Calculated properties

r2SCAN+D4 predicts that BF3 [P3121] has a unit cell volume of 153.6 Å³, a number of formula units Z of 3 and a volume per atom of 12.80 Å³.

r2SCAN meta-GGA gives NaLiCaMo6Se8 [P1] a unit cell volume (Z = 1) of 362.3 Å³.